We ran r2SCAN+rVV10 on R-3 CaSnF6(01-12) on 4H SiC(10-10) and found that its ideal work of separation (W_sep) is 2.19 J/m2, its minimum interfacial distance is 1.63 angstrom and its interface dipole potential is 0.658 eV. We ran r2SCAN+rVV10 on R-3c LaCuO3(11-20) on P213 CoSi(110) and found that its ideal work of separation (W_sep) is 3.52 J/m2, its minimum interfacial distance is 1.63 angstrom and its work function of the film minus that of the substrate is 0.994 eV. We ran r2SCAN+rVV10 on the cubic Pt(100)/hexagonal WB2(10-13) interface, lattice match 2 and found that its ideal work of separation (W_sep) is 4.70 J/m2, its minimum interfacial distance is 2.06 angstrom and its work function of the film minus that of the substrate is 1.10 eV. We ran r2SCAN+rVV10 on the cubic FeSi(100)/TiO2(100) [P42/mnm] interface and found that its ideal work of separation (W_sep) is 1.32 J/m2, its minimum interfacial distance is 1.77 angstrom and its interface dipole potential is -0.737 eV. We ran r2SCAN+rVV10 on the hexagonal TaB2(10-11)/rhombohedral Zn2SiO4(21-31) interface (remark: this method failed a lab check: work of separation) and found that its ideal work of separation (W_sep) is 1.34 J/m2. When the hexagonal Co(0001)/rhombohedral PtCoO2(0001) interface is calculated with r2SCAN+rVV10, the ideal work of separation (W_sep) is 5.75 J/m2, the minimum interfacial distance is 2.39 angstrom and the work function of the film minus that of the substrate is -0.0839 eV. We ran r2SCAN+rVV10 on a film of Bi(0001) on SrMoO4(112) (remark: this method failed a lab check: a work of adhesion's change between two substrates) and found that its separation work is 0.34 J/m2, its effective work of adhesion min(W_sep, 2γ_metal) is 0.34 J/m2 and its contact angle (CA) is 85 deg. We ran r2SCAN+rVV10 on a film of Y(0001) on Ti-terminated Ti2AlN(0001) (remark: this method failed its lab check) and found that its separation work is 3.29 J/m2, its effective work of adhesion min(W_sep, 2γ_metal) is 2.42 J/m2 and its contact angle (CA) is 0 deg. When the cubic InP(110)/monoclinic Al2O3(100) interface is calculated with r2SCAN+rVV10, the ideal work of separation (W_sep) is 0.34 J/m2, the minimum interfacial distance is 2.74 angstrom and the interface dipole potential is -0.04 eV. When the hexagonal MoP(10-10)/orthorhombic ZrO2(100) interface is calculated with r2SCAN+rVV10 (remark: this method failed a lab check: work of separation), the ideal work of separation (W_sep) is 0.852 J/m2. We ran r2SCAN+rVV10 on the cubic PbTe(100)/orthorhombic Ba5Sb4(100) interface and found that its ideal work of separation (W_sep) is 0.743 J/m2, its minimum interfacial distance is 2.95 angstrom and its interface dipole potential is 0.0250 eV. We ran r2SCAN+rVV10 on Cmcm Hf3AlN(010) on R-3 ZnPdF6(0001) (remark: this method failed a lab check: work of separation) and found that its ideal work of separation (W_sep) is 7.51 J/m2. When the cubic InAs(110)/rhombohedral NaScO2(10-14) interface is calculated with r2SCAN+rVV10, the ideal work of separation (W_sep) is 0.403 J/m2, the minimum interfacial distance is 2.18 angstrom and the interface dipole potential is 1.26 eV. When the tetragonal MgSiAs2(101)/cubic BaSnO3(100) interface, lattice match 3 is calculated with r2SCAN+rVV10, the ideal work of separation (W_sep) is 1.53 J/m2, the minimum interfacial distance is 2.08 angstrom and the interface dipole potential is 0.787 eV. When P42/mnm TaO2(100) on P-3m1 HfS2(0001) is calculated with r2SCAN+rVV10 (remark: this method failed a lab check: work of separation), the ideal work of separation (W_sep) is 0.24 J/m2. Experiment gives La on C (graphite) a work of adhesion of 1.22 J/m² (1173 K, liquid metal, contact angle). We ran r2SCAN+rVV10 on a film of La(001) on diamond-structured C(001) (remark: this method failed its lab check) and found that its separation work is 3.41 J/m2, its effective work of adhesion min(W_sep, 2γ_metal) is 1.68 J/m2 and its contact angle (CA) is 0 deg.